compound & space group & case & functional & cleavage energy [J/m2] \\
\hline
ZnIn2Se4 & P3m1 & sheet, 1 layer & PET-OMat-S+D3(BJ) (machine-learned potential) & 0.52 \\
ScI3 & R-3 & sheet, 3 layers & HSE06+D3 & 0.14 \\
PtSn2Hf2Se10 & Cm & sheet, 1 monolayer & r2SCAN+rVV10 & 0.29 \\
Sb6S4Se2Te3 & Cm & sheet, number of layers: 2 & PET-MAD-S 1.6+D3(BJ) (machine-learned potential) & 0.32 \\
At & Cmce & sheet, 1 monolayer & rVV10 & 0.29 \\
AgScP2Se6 & P-31c & sheet, number of layers: 4 & r2SCAN+D3(BJ)-ATM & 0.25 \\
AlGaS3 & Cmc21 & sheet, number of layers: 2 & r2SCAN+D3(BJ) & 0.32 \\
SrPb2O2Cl2 & C2/m & sheet, 1 layer & rVV10 & 0.39 \\
ordered W0.5Mo0.5S2 & Cmm2 & sheet, number of layers: 4 & r2SCAN+rVV10 & 0.36 \\
CrSeBr & P3m1 & sheet, 1 monolayer & rVV10 & 0.34 \\
ordered Sb2S0.5Te2.5 & Cm & sheet, 1 monolayer & rVV10 & 0.42 \\
ordered Hf0.6Zr0.2Ti0.2Se2 & Cm & sheet, 1 monolayer & rVV10 & 0.40 \\
HgPtCl6 & C2/m & sheet, 3 layers & PET-OMat-S+D3(BJ) (machine-learned potential) & 0.26 \\
As2O3 & P21 & sheet, number of layers: 2 & HSE06+D3 & 0.19 \\
CdCa2I6 & P-31m & sheet, number of layers: 4 & rVV10 & 0.26 \\
ZrMo2Se4Te2 & Cm & sheet, 2 layers & rVV10 & 0.47 \\
GaIn5Se3S3 & Cm & sheet, 1 monolayer & r2SCAN+D3(BJ)-ATM & 0.21 \\
Bi2InSe4 & R-3m & sheet, number of layers: 2 & rVV10 & 0.43 \\
BiSe2 & C2/m & sheet, number of layers: 3 & rVV10 & 0.58 \\
LiH2N & C2/c & sheet, number of layers: 2 & PET-OMAD-S+D3(BJ) (machine-learned potential) & 0.37 \\
ReMoS3Te & Pmn21 & sheet, number of layers: 2 & r2SCAN+D3(BJ)-ATM & 0.37 \\
ZnSnSe2 & P63mc & sheet, number of layers: 2 & r2SCAN+D3(BJ) & 0.35 \\
Sb6S4Te5 & Cm & sheet, 1 monolayer & rVV10 & 0.40 \\
CrPO5 & P4/n & sheet, number of layers: 2 & optPBE-vdW & 0.44 \\
SnZrBr6 & C2/m & sheet, 1 layer & HSE06+D3 & 0.14 \\
Mo2Nb2O11 & R-3m & sheet, 1 monolayer & MACE-MPA-0+D3(BJ) (machine-learned potential) & 0.51 \\
Bi2SSeI2 & Pm & sheet, number of layers: 3 & r2SCAN+D3(BJ) & 0.22 \\
V2PtS6 & C2/m & sheet, 1 monolayer & rVV10 & 0.48 \\
LaFI2 & P63/mmc & sheet, 2 layers & SevenNet-0+D3(BJ) (machine-learned potential) & 0.23 \\
Sn2O3 & C2/m & sheet, number of layers: 2 & DFT (LDA) & 0.55 \\
AlInS3 & C2/m & sheet, 1 monolayer & DFT (LDA) & 0.20 \\
ordered HfS1.5Te0.5 & Pm & sheet, number of layers: 2 & rVV10 & 0.36 \\